First-principles data

With DFT (r2SCAN), we obtain for Zn2GeO4 (zinc germanate) (space group P4122) (at 300 K) a phonon thermal conductivity (κph) of 11 W/(m K), a κL (isotopically pure) of 11 W/(m K), a lattice thermal conductivity of a polycrystal with 100 nm grains of 5.0 W/(m K), a lattice contribution to the thermal diffusivity of 3.7 mm²/s, a volumetric heat capacity at constant volume of 3.02 MJ/(m³ K) and a Cv-weighted anharmonic phonon linewidth as % of frequency of 2.1.
With r²SCAN+rVV10, we obtain for SrMg2Sb2 (space group P-3m1) (at 300 K) an a-axis phonon thermal conductivity κph of 8.3 W/(m K), a lattice thermal conductivity along the b axis of 8.3 W/(m K) and a c-axis lattice thermal conductivity of 7.8 W/(m K).
With DFT (r2SCAN), we obtain for YBi2O4Cl (space group P4/mmm) (at 300 K) an a-axis phonon thermal conductivity κph of 11 W/(m K), a lattice thermal conductivity along the b axis of 11 W/(m K) and a c-axis lattice thermal conductivity of 1.3 W/(m K).
Calculations on AgMgInSe3 (space group Cm) (at 300 K) with r²SCAN+rVV10 yield an a-axis phonon thermal conductivity κph of 0.93 W/(m K), a lattice thermal conductivity along the b axis of 1.5 W/(m K) and a c-axis lattice thermal conductivity of 0.91 W/(m K).